Calculations on Li2VSiO5 (lithium vanadyl silicate) (space group P4/nmm) with r2SCAN+U yield an electron effective mass for density of states calculations of 11 m0, an effective density of states in the conduction band at 300 K of 9.4e+20 per cm³, an energy offset of the next same-spin conduction band of 0.00 eV, a hole effective mass mp* of 44 m0, a DOS effective mass m*_DOS (holes) of 25 m0 and an effective density of states in the valence band at 300 K of 3.2e+21 per cm³.
Calculations on InSiS3 (space group P-31m) (+0.5% biaxial strain in the (0001) plane) with LDA yield a lowest q = 0 optical phonon frequency ν_opt (minus sign if imaginary) of 51.24 cm^-1.
Calculations on Ca[B(OH)4]2·2H2O (space group P2/c) with r2SCAN+rVV10 and r2SCAN yield an αe of 2.35, an electron polaron stabilization energy of 192 meV, an effective mass of the electron polaron of 0.87 m0, a Fröhlich coupling constant α for holes of 6.46 and an effective longitudinal optical phonon frequency of 79 meV.
Calculations on scheelite-type barium tungstate (space group I4_1/a) (at 1.5 GPa) with HSE06+BSE yield an EB of the lowest-lying direct exciton of 1.976 eV, an E_opt (first bright exciton) of 4.732 eV and a n_BSE(589 nm) of 1.951. When BaWO4 (tetragonal, I41/a) at ambient pressure is measured, the refractive index is 1.84 (at 1064 nm).